r2SCAN+rVV10 run on monoclinic Ag2CdSnTe3S (space group #8) finished: density = 5.83 g/cm³, energy relative to competing phases = 53 meV atom⁻¹, cohesive energy Ec = 2.98 eV/atom
r2SCAN+rVV10 run on a-(Hf0.74Ti0.18Si0.08)O2 (remark: a learned potential made the glass) finished: density = 7.846 g/cm³, Young's modulus (Y) = 127.304 GPa, mean cation coordination number = 6.010, average bond distance = 2.048 Å, formation energy per atom = -3.575 eV/atom
a learned potential run on a-Se-As (26 at.% As, balance Se) finished: density = 4.210 g/cm³, atomic number density = 32.540 atoms/nm³, average coordination = 2.262
r2SCAN+rVV10 run on a-Se-S-Ge-Si (26 at.% S, 23 at.% Ge and 11 at.% Si, balance Se) (remark: a learned potential made the glass) finished: density = 3.364 g/cm³, Young's modulus (Y) = 14.113 GPa, mean coordination number ⟨r⟩ = 2.673, average bond distance = 2.293 Å, formation energy per atom = -0.320 eV/atom
r2SCAN run on monoclinic Cd3AsCl3 (space group #6) finished: density = 3.936 g/cm³, mean NN distance = 2.551 Å, unit cell dimension a = 7.030 Å, unit-cell parameter b = 4.483 Å, c lattice constant = 7.032 Å, average nearest-neighbor distance at the 4-coordinate Cd site = 2.607 Å
HSE06+D3 run on trigonal LiI (space group #164) finished: density = 3.414 g/cm³, mean NN distance = 2.735 Å, unit cell dimension a = 4.609 Å, c lattice constant = 7.076 Å, average nearest-neighbor distance at the 7-coordinate Li site = 3.050 Å [observed: LiI (Fm-3m): density = 4.08 g/cm³ (298 K, Eu-activated)]
r2SCAN run on orthorhombic TaV2In (space group #65) finished: density = 9.75 g/cm³, energy relative to competing phases = 11 meV atom⁻¹, cohesive energy Ec = 5.03 eV/atom
r2SCAN+U run on orthorhombic Gd3CuO6 (space group #36) finished: density = 7.60 g/cm³, energy relative to competing phases = 88 meV atom⁻¹